We ran HSE06+D3(BJ) on TiMo3S5Te3 [P3m1] and found that its unit cell volume is 228.9 Å³, its number of atoms in the cell is 12 and its volume per atom is 19.08 Å³.

When bct elemental tin [I4/mmm, no. 139] is calculated with DFT (PBE), the unit-cell volume is 55.68 Å³ and the number of atoms in the cell is 2.

We ran PBE+D3(BJ) on tetragonal GaInN2 [P-4m2, no. 115] and found that its volume of the unit cell is 54.10 Å³, its number of formula units Z is 1 and its volume per atom is 13.52 Å³.

We ran MACE-MPA-0 (machine-learned potential) on tetragonal scandium oxysulphide [I4/mmm, no. 139] and found that its unit cell volume is 140.5 Å³, its number of formula units Z is 2 and its volume per atom is 14.05 Å³.

When B2 titanium monoaluminide is calculated with SevenNet-l3i5 (machine-learned potential), the unit cell volume (Z = 1) is 32.31 Å³ and the volume per atom is 16.15 Å³.

When rhombohedral lanthanum oxide fluoride is calculated with PET-OMAD-S (machine-learned potential), the unit cell volume (hexagonal axes, 18 atoms) is 294.1 Å³.

We ran DFT (r2SCAN) on monoclinic MgN2Zn2 [C2/c, no. 15] and found that its cell volume V (Z = 4) is 228.4 Å³.

When monoclinic Fe14O19(OH)4·H2O [C2, no. 5] is calculated with r2SCAN+U+rVV10, the unit cell volume is 802.6 Å³ and the number of formula units Z is 2.

We ran DFT (PBEsol) on tetragonal GePb3S4 [P4/mmm, no. 123] and found that its unit cell volume (8 atoms) is 193.3 Å³.

When orthorhombic Ga2Ru [Fddd, no. 70] is calculated with r2SCAN+D3(BJ)-ATM, the unit cell volume is 333.1 Å³ and the number of atoms in the cell is 24.

We ran r2SCAN+rVV10 on tetragonal AlRbSe2 [I-4m2, no. 119] and found that its unit cell volume (8 atoms) is 215.9 Å³.

When rhombohedral CeO12Tl2U3 [R-3m, no. 166] is calculated with DFT (r2SCAN), the unit cell volume (hexagonal axes) is 1086 Å³ and the number of formula units Z is 3.

When CuAgSiSSe2 [P21] is calculated with DFT (r2SCAN), the unit-cell volume is 256.1 Å³, the number of formula units Z is 2 and the volume per atom is 21.34 Å³.

When tetragonal Ag2FeO8Ru [I-4, no. 82] is calculated with DFT (PBEsol), the volume of the conventional unit cell (Z = 2) is 285.7 Å³ and the volume per atom is 11.90 Å³.

We ran hybrid DFT (HSE06) on monoclinic NbPd8Ta3 [C2/m, no. 12] and found that its cell volume is 371.9 Å³, its number of formula units Z is 2 and its volume per atom is 15.49 Å³.

When tetragonal manganese distannide [I4/mcm, no. 140] is calculated with DFT (r2SCAN), the cell volume V (12 atoms) is 254.6 Å³.

We ran DFT (r2SCAN) on orthorhombic GeLa3Pd3 [Imm2, no. 44] and found that its unit cell volume (14 atoms) is 347.3 Å³.

When orthorhombic CGe3Si4 [Amm2, no. 38] is calculated with SevenNet-0 (machine-learned potential), the volume of the conventional unit cell (16 atoms) is 299.1 Å³ and the volume per atom is 18.70 Å³.

When cubic RuTa3 [Fm-3m, no. 225] is calculated with DFT (PBEsol), the cell volume is 261.2 Å³, the number of atoms in the cell is 16 and the volume per atom is 16.32 Å³.

When Fe(NO3)2 [Pbca] is calculated with r2SCAN+U+rVV10, the unit cell volume is 420.8 Å³ and the number of formula units Z is 4.

We ran PBE0 on calcite-type nickelous carbonate and found that its unit cell volume (hexagonal axes) is 270.6 Å³, its number of formula units Z is 6 and its volume per atom is 9.020 Å³.

We ran optB86b-vdW on baddeleyite-type NbON [P21/c] and found that its volume of the unit cell (12 atoms) is 128.6 Å³.

When rhombohedral C8Si7Sn [R3m, no. 160] is calculated with DFT (PBE), the volume of the unit cell (hexagonal axes) is 537.0 Å³, the number of atoms in the cell is 48 and the volume per atom is 11.19 Å³.

We ran MACE-MPA-0 (machine-learned potential) on ScAlO3 [I4/mcm] and found that its unit cell volume (20 atoms) is 191.4 Å³.

We ran DFT (r2SCAN) on orthorhombic CrH8Th [Amm2, no. 38] and found that its cell volume V (20 atoms) is 149.2 Å³ and its volume per atom is 7.460 Å³.

When monoclinic CeKP2S6 [P21/c, no. 14] is calculated with DFT (r2SCAN), the unit cell volume (Z = 4) is 981.6 Å³.

When C13H10ClN3OS [P-1] is calculated with r2SCAN+rVV10, the unit cell volume is 622.9 Å³ and the number of formula units Z is 2.

We ran DFT (r2SCAN) on Ba2Al7Si [P-4m2] and found that its unit cell volume is 233.2 Å³ and its number of formula units Z is 1.

When hexagonal Ar3Hg [P63/mmc, no. 194] is calculated with r2SCAN+D3, the volume of the conventional unit cell (Z = 2) is 416.3 Å³.

We ran r2SCAN+D3(BJ) on trigonal Al2B [P-3m1, no. 164] and found that its conventional cell volume (3 atoms) is 41.68 Å³.

When rhombohedral magnesium metagermanate [R32, no. 155] is calculated with DFT (PBEsol), the cell volume (hexagonal axes) is 291.0 Å³ and the number of formula units Z is 6.

When trigonal AlCoCuHf [P3m1, no. 156] is calculated with DFT (r2SCAN), the unit-cell volume (12 atoms) is 170.6 Å³.